Simulation summary

Within r2SCAN, Fe3Co4Rh (P4/mmm) is found to have a magnetic moment of 17.27 μB per formula unit.

FeSb2Y6 (P-62m) was studied in HSE06, where its magnetic moment equals 0.67 μB per formula unit.

Within r2SCAN, Al4Fe4MnNi (R3m) is found to have a magnetic moment of 13.06 μB per formula unit.

Within r2SCAN, CoNi2Y (R-3m) is found to have a magnetic moment of 2.01 μB per formula unit.

δ-tripotassium hexafluoroaluminate was studied in r2SCAN, where its magnetic moment equals 0.00 μB per formula unit.

Ni2Pt3Ru (Amm2) was studied in PBEsol (remark: another spin order may be lower), where its magnetic moment equals 1.40 μB per formula unit.

Within PBEsol, AuNi9Sn2 (P4/mmm) (remark: another spin order may be lower) is found to have a magnetic moment of 1.98 μB per formula unit.

Within rVV10, C2H4N2NiO4 (P21/c) (remark: not the ground state) is found to have a magnetic moment of 2.00 μB per formula unit.

CaCoGaLa (F-43m) was studied in HSE06 (remark: not the ground state), where its magnetic moment equals 1.61 μB per formula unit.

GaGeKSe4 (I-4) was studied in r2SCAN+rVV10, where its magnetic moment equals 0.00 μB per formula unit.

rock salt cobaltous oxide was studied in r2SCAN+D3 (remark: D3 may have made this false; in its own antiferromagnetic order), where its magnetic moment equals 0.00 μB per formula unit.

Within HSE06, nickel thioindate (I-4) (remark: another spin order may be lower) is found to have a magnetic moment of 2.00 μB per formula unit.

Within r2SCAN, Al12Hg4Mg13 (I-43m) is found to have a magnetic moment of 0.00 μB per formula unit.

Ru4SnTiWZn (P4/mmm) was studied in HSE06, where its magnetic moment equals 0.00 μB per formula unit.

CsSb4Ta12W14 (P4/mmm) was studied in r2SCAN, where its magnetic moment equals 0.00 μB per formula unit.

MnBi2S4 (R-3m) was studied in LDA (remark: another spin order may be lower), where its magnetic moment equals 5.00 μB per formula unit.